Simulation summary

crystal & symmetry & system & experiment & functional & remark & result \\
\hline
cubic AsB & - & (111) in-plane biaxial strain of -1.2% & unstrained AsB (F-43m): smallest direct gap = 4.12 eV (298 K, ellipsometry) & WC & - & calculated min. direct gap 3.063 eV \\
BrTe$_{2}$Tl$_{5}$ & I4/mcm, #140 & - & - & DFT (PBE) & - & net magnetic moment μ 0.0 μ_B/atom \\
O$_{2}$Rb$_{2}$ & Immm, #71 & - & - & r2SCAN+rVV10 with independent particles and HSE06's gap & - & ε$_{∞}$ (IPA) 2.62; Abbe number (ν$_{d}$) 33.1; difference in optical absorption threshold between polarizations 0.58 eV; linear absorption coefficient at a wavelength of 589 nm 0.00 per μm \\
BiPdTe & P3m1, #156 & - & - & r2SCAN+rVV10 & - & heat of formation -0.3 eV/atom \\
hcp Cd & P63/mmc & at 4 GPa & - & DFT-LDA & without LO-TO splitting & highest optical phonon frequency at Γ 142 cm⁻¹ \\
ordered PtTe$_{0.75}$S$_{0.25}$ & I-42m, #121 & - & - & DFT (PBEsol) & doubtful & heat of formation -0.2 eV/atom \\
2H-S$_{2}$Sn & P-3m1, #164 & under 6 GPa & - & PET-OMat-S+D3(BJ) (machine-learned potential) & - & V/N 20 Å^3/atom \\
NbSeTe & P3m1, #156 & - & - & optB86b-vdW & - & net magnetic moment μ 0.0 μ_B/atom \\